First-principles data

formula & space group & functional & formation energy [eV atom⁻¹] \\
\hline
RbBiSe$_2$ & #166 & vdW-DF2 & -0.9 \\